Simulation summary

Compound	Symmetry	Theory	net magnetization [μB/atom]
Sr$_{3}$TeO$_{4}$I$_{2}$	Amm2	r2SCANh	0.00
RbCoBr3	R-3c	r2SCAN+rVV10	0.00
barium strontium niobium oxide (BaSrNb$_{2}$O$_{7}$)	Cmc2$_{1}$	r2SCAN	0.00
Hg2MnPt3Se6	P-3m1	r2SCAN	0.32
CaMn3Fe3P4	P-6m2	r2SCAN	0.00
MnTiI2Cl2	P-3m1	HSE06	0.00
gallium rhodium oxide (GaRhO$_{3}$)	R$\bar{3}$	r2SCAN	0.00
GeS	Cmc2$_{1}$	r2SCAN+rVV10	0.00
palladium gallium germanide (PdGaGe)	F$\bar{4}$3m	r2SCAN+rVV10	0.00
NaAu2In	P63/mmc	r2SCAN	0.00
Na$_{4}$Be$_{3}$P$_{3}$Br	P$\bar{6}$m2	r2SCAN+rVV10	0.00
aluminum molybdenum oxide (AlMoO$_{3}$)	R$\bar{3}$	HSE06	0.00